defect chalcopyrite ZnGa2S4 | r2SCAN with independent particles and HSE06's gap, at 589 nm | Δn at 589 nm (for hν < direct Eg): 0.003 | refractive index at 589 nm (for photon energies below the direct gap): 2.46